1. Na2MnInSe4 [P2/m, No. 10]: DFT (r2SCAN) states at the Fermi level per eV per atom of its element (Mn 3d) 0.40, states at the Fermi level per eV per atom of its element (In 5s) 0.002, states at the Fermi level per eV per atom of its element (In 5p) 0.014, states at the Fermi level per eV per atom of its element (Se 4p) 0.32